r2SCAN predicts that WRh4Pt4 (P1) has a reflectance (450 nm) of 72 %, a reflectance (550 nm) of 73 %, a reflectance (633 nm) of 73 % and a reflectance (650 nm) of 73 %.
r2SCAN predicts that Sr₃MgGa (Cmcm) has an elastic constant (C11) of 41.8 GPa, an elastic constant (C12) of 13.7 GPa, an elastic constant (C13) of 6.8 GPa, an elastic constant (C22) of 31.3 GPa, an elastic constant (C23) of 13.3 GPa and an elastic constant (C33) of 45.6 GPa.
MS0 predicts that ordered PbS₀.₂Se₀.₈ (C2/m) (remark: doubtful) has a mean electron mass of 0.14 electron masses.
HSE06 predicts that CsMnUS₄ (P2₁/m) has a calculated gap of one spin of 3.31 eV.
r2SCAN predicts that ZrNb₂Sn (Cmcm) has a states at the Fermi level of 0.80 per eV per atom.
r2SCAN predicts that the (001) surface of ThAu (Cmcm) (ThAu-terminated, with ThAu beneath) has an outer atoms move out from slab middle (Th) of -0.10 Å and an outer atoms move out from slab middle (Au) of -0.10 Å.
PBEsol+DMFT at 600 K with a fixed double counting gives La2Ni (C2/m) a magnetic ions' share of the states at the poorer edge of the gap by DMFT, taken as 0 if there is no gap or a wide band sets it of 0.00 %.
r2SCAN+rVV10 predicts that C₂₄H₂₈O₁₁S₂ (C2) has a shear modulus of 4.2 GPa, a Young's modulus of 11.2 GPa, a Poisson ratio of 0.35, a density of 1.48 g/cm³, a hydrostatic bulk modulus of 12.3 GPa and a universal anisotropy index of 1.1.
r2SCAN predicts that Pt2GaGe (P21/m) has a unscreened plasma energy of free electrons of 3.97 eV, a least unscreened plasma energy over polarisations of 2.72 eV, a lowest plasmon of 17.88 eV, a sunlight absorbed by an opaque piece of 47 %, a daylight through a 10 nm film of 22 % and a width of hyperbolic range of 0.00 eV.
r2SCAN predicts that Ag₃Zn₈Ga₂ (R-3m) has a width of hyperbolic range of 0.00 eV and a mean interband ε2 from 800 to 2500 nm of 69.
r2SCAN with HSE06 band edges predicts that an oxygen vacancy in Bi₃InO₆ (R-3) (site 18f at 0.06 0.2 0.39, in the growth that favours it most) (remark: further charges may be stable) has a formation energy with Fermi level at valence band top (charge +2) of -2.60 eV, a formation energy with Fermi level at valence band top (charge +1) of -0.39 eV and a formation energy with Fermi level at valence band top (charge 0) of 1.37 eV.
r2SCAN gives LiMgVO₄ (Cmcm) a net moment of 0.0 μB per atom.
r2SCAN predicts that the (0001) surface of Y₃P₂Se (P-3m1) (terminated by a half layer of Se, with Y beneath) has a work function of 4.4 eV.
r2SCAN gives W₂RuB₂ (Immm) a largest spin moment within a sphere of 0.25 μB.
rVV10 gives Zr₂SnS₆ (C2/m) a lowest optical phonon at the zone centre (negative if imaginary) of 50.41 cm⁻¹.
r2SCAN+rVV10 gives Nb₆HI₁₁ (Pccn) a net moment of 0.0 μB per atom.
r2SCAN predicts that LaAcH₆ (R-3m) has a field gradient Vzz (La) of -0.45 ×10²¹ V/m², a field gradient's asymmetry (La) of 0.00, a quadrupole coupling size (La) of 2.23 MHz, a highest NQR line (La) of 0.478 MHz, a field gradient Vzz (Ac) of -1.23 ×10²¹ V/m² and a field gradient's asymmetry (Ac) of 0.00.
r2SCAN+SOC gives SmAgPb (P63mc) (remark: The undoped crystal's own electrons and holes change the coefficient by 10 μV/K or more up to 10²⁰ per cm³ at 300 K, up to 10²⁰ at 600 K and up to 10²¹ at 900 K, and the second set's often at heavier doping and lower temperature too. Those values, of which some even have their sign reversed, hang on the overlap, and on giving electrons and holes the same relaxation time. r2SCAN can close a real gap. In the DFT code and without spin-orbit coupling, HSE06 gives these bands no gap) a undoped conductivity over relaxation time (a, 300 K) of 63 ×10¹⁸ per Ω m s, a undoped conductivity over relaxation time (a, 600 K) of 62 ×10¹⁸ per Ω m s, a undoped conductivity over relaxation time (a, 900 K) of 63 ×10¹⁸ per Ω m s, a undoped conductivity over relaxation time (c, 300 K) of 24 ×10¹⁸ per Ω m s, a undoped conductivity over relaxation time (c, 600 K) of 26 ×10¹⁸ per Ω m s and a undoped conductivity over relaxation time (c, 900 K) of 29 ×10¹⁸ per Ω m s.
HSE06 gives Ag₃ReBr₂Cl₆ (C2/m) a calculated gap of one spin of 2.10 eV.
r2SCAN+SOC predicts that BPSe4 (I-4) has a undoped Seebeck coefficient with scattering by density of states (900 K) of 314 μV/K.
Ziman's formula (on r2SCAN's electron-phonon coupling, with PBEsol's spin-orbit correction) predicts that Hf₂AlN MAX phase has a rise of the phonon-limited resistivity with temperature at 300 K in r2SCAN, with any correction for spin-orbit coupling of 0.400 % per K.
HSE06 predicts that YPSe₄ (P2₁/c) has a calculated band gap of 2.1 eV.
HSE06 predicts that chalcopyrite cadmium silicon arsenide has a calculated least direct gap of 1.43 eV, a calculated band gap with spin-orbit coupling of 1.38 eV, a density of 5.03 g/cm³ and an energy above competing phases of -42 meV/atom. As measured, CdSiAs2 (I-42d) has a band gap of 1.55 eV (chalcopyrite), a band gap of 1.55 eV (chalcopyrite, 298 K, direct) and a density of 5.12 g/cm³ (chalcopyrite, 298 K, X-ray).
r2SCAN gives SmZnGa (P6₃/mmc) a wavelength (dip in reflectance) of 440 nm and a reflectance (dip in reflectance) of 36 %.